{"formula": "MgAlNO", "sg": "Pmc21", "xc": "DFT (PBEsol)", "formation energy [eV/atom]": -2.0}
{"formula": "LiBaBi", "sg": "P4/nmm", "xc": "HSE06 hybrid DFT", "formation energy [eV/atom]": -1.0}